Q: What does HSE06 give for orthorhombic chromium monoboride?
A: The spin magnetic moment of Cr is 1.30 μ_B.

Q: What does BLYP give for chrome carbide (Pnma)?
A: The spin magnetic moment of Cr is 0.00 μ_B and the spin magnetic moment of C is 0.00 μ_B.

Q: What does vdW-DF3-opt2 give for 1T-chromium ditelluride?
A: The spin magnetic moment of Cr is 2.65 μ_B.

Q: What does r2SCAN give for chromium(II) chloride (Pnnm)?
A: The spin magnetic moment of Cr is 3.41 μ_B.
Measurements on CrCl2 (Pnnm) find an ordered moment of 3.86 μB (distorted rutile, for Cr).